First-principles data

[DFT (r2SCAN)] Ta2Nb3Ru3 [No. 160]: volume of the conventional unit cell (hexagonal axes) = 387.6 Å³, number of formula units Z = 3
[PBE0] scheelite ThGeO4: volume of the unit cell = 304.6 Å³, number of atoms in the cell = 24
[hybrid DFT (HSE06)] FeCoAl2 [No. 225]: conventional cell volume (16 atoms) = 179.5 Å³
[DFT (r2SCAN)] Al3NAs2 [No. 44]: volume of the conventional unit cell (12 atoms) = 213.4 Å³, volume per atom = 17.78 Å³
[MACE-MPA-0 (machine-learned potential)] ordered Ge0.5Sn0.5HfC [No. 156]: volume of the unit cell = 111.5 Å³, number of atoms in the cell = 6, volume per atom = 18.58 Å³
[DFT (r2SCAN)] Ra2NpN3 [No. 67]: unit cell volume (24 atoms) = 537.1 Å³
[PET-MAD-S 1.6+D3(BJ) (machine-learned potential)] C10H10I4N2Pt [No. 12]: unit cell volume (Z = 2) = 763.9 Å³
[DFT (LDA)] cubic antiperovskite Ca3SnO: volume of the unit cell = 104.6 Å³, number of formula units Z = 1, volume per atom = 20.91 Å³
[r2SCAN+SOC] Zr4PdZn [P4/mmm]: volume of the conventional unit cell (6 atoms) = 120.9 Å³
[DFT (r2SCAN)] MoPt12Cu3 [No. 123]: cell volume = 233.9 Å³, number of formula units Z = 1
[r2SCAN+rVV10] Co2NbSn [No. 225]: conventional cell volume (16 atoms) = 231.7 Å³, volume per atom = 14.48 Å³
[r2SCAN+U] CuCoInO4 [No. 91]: unit cell volume = 317.8 Å³, number of atoms in the cell = 28, volume per atom = 11.35 Å³
[AM05] B2 W0.5Mo0.5: volume of the conventional unit cell (2 atoms) = 31.09 Å³
[DFT (r2SCAN)] Hf3Zr3Al6C10 [No. 156]: unit cell volume = 264.1 Å³, number of formula units Z = 1
[r2SCAN+U+rVV10] KSr2TiCl8 [No. 10]: unit cell volume (Z = 1) = 352.8 Å³
[r2SCAN+rVV10] Cs2Ac2NpS6 [No. 12]: cell volume V (22 atoms) = 781.9 Å³, volume per atom = 35.54 Å³
[DFT-PBEsol] WPd3 [No. 139]: unit-cell volume (8 atoms) = 116.2 Å³
[DFT-PBEsol] PbGeH8 [No. 38]: conventional cell volume (20 atoms) = 193.3 Å³
[r2SCAN+rVV10] LaBiO2Te [Cmcm]: conventional cell volume = 420.4 Å³, number of formula units Z = 4, volume per atom = 21.02 Å³
[DFT (r2SCAN)] Ca2CdO3 [No. 164]: unit-cell volume = 81.64 Å³, number of formula units Z = 1
[DFT (r2SCAN)] Li4Eu3Sb4 [No. 71]: unit cell volume (Z = 2) = 544.1 Å³
[DFT-PBEsol] Hf3Sb [No. 223]: volume of the conventional unit cell (Z = 2) = 166.6 Å³, volume per atom = 20.83 Å³
[DFT-PBEsol] trigonal Se: volume of the unit cell (3 atoms) = 72.35 Å³
[r2SCAN+rVV10] In24ReAs7Se24 [No. 1]: unit cell volume (56 atoms) = 1590 Å³, volume per atom = 28.39 Å³